According to r2SCAN+rVV10 shifted to the HSE06 gap, triclinic ZnGa₂Te₃Se (space group No. 1) has a calculated onset above band gap of 0.28 eV, an onset of direct absorption at 10 per μm of 2.68 eV, a direct absorption at 589 nm of 1.0 per μm and an efficiency of an ideal solar cell 0.5 μm thick by direct absorption of 17.4 %. At the r2SCAN+rVV10 shifted to the HSE06 gap level, trigonal SrCa₂Te₃ (space group No. 164) shows a calculated onset above band gap of 1.04 eV, an onset of direct absorption at 10 per μm of 3.46 eV, a direct absorption at 589 nm of 0.00 per μm and an efficiency of an ideal solar cell 0.5 μm thick by direct absorption of 1.3 %. At the r2SCAN+U shifted to the HSE06 gap level, Sr2CoPdO5 (space group Cmc21) shows a calculated onset above band gap of 0.26 eV, an onset of direct absorption at 10 per μm of 2.32 eV, a direct absorption at 589 nm of 8.0 per μm and an efficiency of an ideal solar cell 0.5 μm thick by direct absorption of 25.3 %. According to r2SCAN+rVV10 shifted to the HSE06 gap, monoclinic CsAgInBr₆ (space group No. 5) has a calculated onset above band gap of 0.07 eV, an onset of direct absorption at 10 per μm of 1.28 eV and an efficiency of an ideal solar cell 0.5 μm thick by direct absorption of 21.1 %. At the r2SCAN+rVV10 shifted to the HSE06 gap level, Rb2CaNpTe4 (space group P2/m) shows a calculated onset above band gap of 0.33 eV, an onset of direct absorption at 10 per μm of 1.92 eV, a direct absorption at 589 nm of 11 per μm and an efficiency of an ideal solar cell 0.5 μm thick by direct absorption of 22.4 %. According to r2SCAN+U shifted to the HSE06 gap, monoclinic La₄CoO₈ (space group No. 15) has a calculated onset above band gap of 0.25 eV, an onset of direct absorption at 10 per μm of 3.16 eV, a direct absorption at 589 nm of 0.00 per μm and an efficiency of an ideal solar cell 0.5 μm thick by direct absorption of 6.3 %. According to r2SCAN shifted to the HSE06 gap, monoclinic Ba₂NiH₄ (space group No. 15) has a calculated onset above band gap of 0.15 eV, an onset of direct absorption at 10 per μm of 1.82 eV, a direct absorption at 589 nm of 18 per μm and an efficiency of an ideal solar cell 0.5 μm thick by direct absorption of 28.8 %. At the r2SCAN shifted to the HSE06 gap level, rhombohedral NiSc₇Cl₁₂ (space group No. 148) shows a calculated onset above band gap of 0.13 eV, an onset of direct absorption at 10 per μm of 1.10 eV, a direct absorption at 589 nm of 24 per μm and an efficiency of an ideal solar cell 0.5 μm thick by direct absorption of 27.0 %.